Computed values

Calculations on SrPaNbO6 (P-31c) with r2SCAN yield a number of 6d electrons per protactinium atom in filled states of 1.6, an occupied Pa 6d band center relative to the valence band maximum of -2.95 eV, a number of 5f electrons per protactinium atom in filled states of 1.5, an occupied Pa 5f band center relative to the valence band maximum of -1.44 eV, a number of 4d electrons per niobium atom in filled states of 2.5 and an occupied Nb 4d band center relative to the valence band maximum of -3.27 eV. Calculations on SmCu2In (Fm-3m) with r2SCAN yield a number of 5d electrons per samarium atom in filled states of 2.7, an occupied Sm 5d band center relative to the Fermi level of -2.23 eV, a number of 3d electrons per copper atom in filled states of 9.7, an occupied Cu 3d band center relative to the Fermi level of -2.88 eV, a number of 5s electrons per indium atom in filled states of 1.2 and an occupied In 5s band center relative to the Fermi level of -5.91 eV.